TlP5 (thallium pentaphosphide) (space group Pmc2_1), p-type transport by HSE06 + SOC -> largest ratio of power factor to scattering time at 300 K with a thermopower of at least 100 μV/K in magnitude 11 ×10¹⁰ W/(m K² s)
Ag2ZrTe3 (space group C2/m), holes by r2SCAN + SOC (remark: The undoped crystal's own electrons and holes change the coefficient by 10 μV/K or more up to 10¹⁹ per cm³ at 600 K and up to 10²⁰ at 900 K, and the second set's often at heavier doping and lower temperature too. Those values hang on the gap, and on giving electrons and holes the same relaxation time. r2SCAN usually makes a gap too narrow) -> largest ratio of power factor to scattering time at 300 K with a thermopower of at least 100 μV/K in magnitude 6.7 ×10¹⁰ W/(m K² s)
Sr2InAlS5 (space group Cmc2_1), p-type transport by r2SCAN + SOC -> maximum PF/τ at 300 K 8.6 ×10¹⁰ W/(m K² s), maximum PF/τ at 600 K 19 ×10¹⁰ W/(m K² s), maximum PF/τ at 900 K 26 ×10¹⁰ W/(m K² s)
Ba2ZnBi2 (space group Ibam), p-type transport by r2SCAN + SOC (remark: The undoped crystal's own electrons and holes change the coefficient by 10 μV/K or more up to 10²⁰ per cm³ at 300 K, up to 10²⁰ at 600 K and up to 10²⁰ at 900 K, and the second set's often at heavier doping and lower temperature too. Those values hang on the overlap, and on giving electrons and holes the same relaxation time. r2SCAN can close a real gap. HSE06 gives these bands no gap) -> maximum PF/τ at 300 K 3.0 ×10¹⁰ W/(m K² s), maximum PF/τ at 600 K 9.0 ×10¹⁰ W/(m K² s), maximum PF/τ at 900 K 15 ×10¹⁰ W/(m K² s)